We ran MACE-MPA-0 (machine-learned potential) on La2MnTiO6 (Fm-3m) and found that its conventional cell volume (Z = 4) is 512.1 Å³.

When PdSe2 (Pa-3) is calculated with r2SCAN, the volume of the conventional unit cell (12 atoms) is 242.6 Å³ and the volume per atom is 20.22 Å³.

We ran rev-vdW-DF2 on SnGeSTe (Pm) and found that its unit cell volume is 211.7 Å³ and its number of formula units Z is 2.

When WPd2Ni2 (C2/m) is calculated with PBEsol, the unit-cell volume (10 atoms) is 130.1 Å³.